Computed values

PBEsol gives As2 Cu2 Er1 [P-3m1] a unit cell volume (Z = 1) of 89.38 Å³.

r2SCAN predicts that Li3 Mg1 Zn1 [R3m] has a unit-cell volume (hexagonal axes) of 258.4 Å³, a number of atoms in the cell of 15 and a volume per atom of 17.23 Å³.

PBE gives SnCSi [Cm] a volume of the unit cell (12 atoms) of 222.8 Å³.

HSE06 predicts that Cd1 Nb1 Ni2 [P4/mmm] has a volume of the unit cell of 57.52 Å³ and a number of formula units Z of 1.

PBEsol gives Bi1 O8 Sb1 Y2 [Cmmm] a conventional cell volume of 331.0 Å³ and a number of atoms in the cell of 24.

r2SCAN+U predicts that Co1 O5 Ra1 Y2 [Immm] has a unit-cell volume of 254.2 Å³ and a number of formula units Z of 2.

SevenNet-0+D3(BJ) (machine-learned potential) predicts that 39R-SiC [R3m] has a unit cell volume (hexagonal axes, Z = 39) of 800.9 Å³.

r2SCAN predicts that Ti6P2N [C2/m] has a unit cell volume (Z = 2) of 248.8 Å³.